Simulation summary

At the r²SCAN level, TaNb2Mn (space group I4/mmm, no. 139) shows a volume of the conventional unit cell of 257.9 Å³ and a number of atoms in the cell of 16.
At the r²SCAN level, K2PdC2 (space group P-3m1, no. 164) shows a volume of the unit cell of 119.3 Å³, a number of formula units Z of 1 and a volume per atom of 23.85 Å³.
According to r2SCAN+rVV10, CoTeI (space group Pmmn, no. 59) has a unit cell volume of 157.5 Å³ and a number of atoms in the cell of 6.
According to rVV10, InSe (space group C2/m, no. 12) has a unit cell volume of 724.9 Å³, a number of formula units Z of 12 and a volume per atom of 30.20 Å³.
At the PBE level, Pb2ZrTiO6 (space group Pmm2, no. 25) shows a cell volume V (10 atoms) of 143.4 Å³ and a volume per atom of 14.34 Å³.
At the PBE level, Ti3Mo2Ga3H (space group P63/mcm) shows a conventional cell volume of 259.6 Å³, a number of atoms in the cell of 18 and a volume per atom of 14.42 Å³.
According to r2SCAN+U, Mn(AsF6)F2 (space group C2/m, no. 12) has a cell volume of 253.2 Å³, a number of atoms in the cell of 20 and a volume per atom of 12.66 Å³.
According to r²SCAN, NiSeO4 (space group Cmcm, no. 63) has a unit cell volume (24 atoms) of 277.9 Å³.
According to LDA, K2Cd2OSe2 (space group C2/m, no. 12) has a cell volume (Z = 2) of 330.4 Å³.
According to HSE06, rutile NbO2 has a cell volume V (6 atoms) of 69.63 Å³ and a volume per atom of 11.61 Å³.
According to r2SCANh, Cu8MnAl15O32 (space group C2/m) has a unit cell volume of 1045 Å³, a number of formula units Z of 2 and a volume per atom of 9.330 Å³.
At the r2SCAN+rVV10 level, CdC4N2H10Cl4F6 (space group C2/c, no. 15) shows a unit-cell volume (108 atoms) of 1287 Å³ and a volume per atom of 11.92 Å³.
At the optB88-vdW level, MoSSe (space group P63mc, no. 186) shows a unit-cell volume (Z = 2) of 119.4 Å³.
At the BEEF-vdW level, Mg6La4CuAg (space group Fmm2, no. 42) shows a conventional cell volume of 1304 Å³, a number of formula units Z of 4 and a volume per atom of 27.16 Å³.
At the r2SCAN+rVV10 level, B2 PdCu (space group Pm-3m) shows a volume of the conventional unit cell (Z = 1) of 26.27 Å³.
At the r²SCAN level, monoclinic ZrO2 (space group P21/c, no. 14) shows a volume of the conventional unit cell of 141.7 Å³, a number of atoms in the cell of 12 and a volume per atom of 11.81 Å³.